First-principles data

- non-crystalline 73.4SiO₂–26.6Al₂O₃ (mol%): r2SCAN with HSE06's shift (remark: a learned potential made the glass) computed optical band gap (Tauc) 6.482 eV, refractive index at 633 nm 1.508
- non-crystalline Al₀.₆₁Ba₀.₃₄Si₀.₀₅O₀.₅₅₅N₀.₅₃₃: r2SCAN with HSE06's shift (remark: a learned potential made the glass) computed optical band gap (Tauc) 3.362 eV, refractive index at 633 nm 1.953
- amorphous Al83Hf17 oxynitride with 28% N: r2SCAN with HSE06's shift (remark: a learned potential made the glass) computed optical band gap (Tauc) 4.449 eV, refractive index at 633 nm 1.908
- non-crystalline 68.1HfO₂–25.5SiO₂–6.4Ta₂O₅ (mol%): r2SCAN with HSE06's shift (remark: a learned potential made the glass) computed optical band gap (Tauc) 5.273 eV, refractive index at 633 nm 1.954
- non-crystalline 63.6Ta₂O₅–23.4Al₂O₃–13.1ZrO₂ (mol%): r2SCAN with HSE06's shift (remark: a learned potential made the glass) computed optical band gap (Tauc) 4.773 eV, refractive index at 633 nm 1.990
- non-crystalline Sb₂₇Ge₂₁As₁₄S₃₈: r2SCAN with HSE06's shift (remark: a learned potential made the glass; this method failed a lab check: Tauc gap, between like materials) computed optical band gap (Tauc) 0.831 eV
- non-crystalline 32.2SiO₂–11.1Bi₂O₃–22.2TiO₂–34.4TeO₂ (mol%): r2SCAN with HSE06's shift (remark: a learned potential made the glass) computed optical band gap (Tauc) 3.863 eV, refractive index at 633 nm 2.006
- non-crystalline Zr₀.₆₇Sc₀.₂₁Hf₀.₁₂O₀.₇₇₆N₀.₇₄₆: r2SCAN with HSE06's shift (remark: a learned potential made the glass) computed optical band gap (Tauc) 2.974 eV, refractive index at 633 nm 2.572
- amorphous Si51B25Zn24 oxide: r2SCAN with HSE06's shift (remark: a learned potential made the glass) computed optical band gap (Tauc) 5.146 eV, refractive index at 633 nm 1.534
- amorphous Sb46Te54: r2SCAN with HSE06's shift (remark: a learned potential made the glass; this method failed a lab check: Tauc gap, between like materials) computed optical band gap (Tauc) 0.558 eV
- non-crystalline Ge₃₃As₈Te₅₉: r2SCAN with HSE06's shift (remark: a learned potential made the glass; this method failed a lab check: Tauc gap, between like materials) computed optical band gap (Tauc) 0.460 eV
- amorphous B43P29Si28 oxide: r2SCAN with HSE06's shift (remark: a learned potential made the glass) computed optical band gap (Tauc) 7.664 eV, refractive index at 633 nm 1.490
- non-crystalline Hf₀.₆₃Zr₀.₃₇O₁.₂₁₇N₀.₅₂₂: r2SCAN with HSE06's shift (remark: a learned potential made the glass) computed optical band gap (Tauc) 3.48 eV, refractive index at 633 nm 2.366